Formula & Space group & Theory & Energy separation to the next valence band of the same spin [eV] \\
\hline
Sr$_{6}$Co(CN$_{2}$)$_{2}$N$_{3}$ & No. 18 & r2SCAN meta-GGA & 0.00 \\
RbAgRuBr$_{6}$ & No. 5 & r²SCAN+rVV10 & 0.11 \\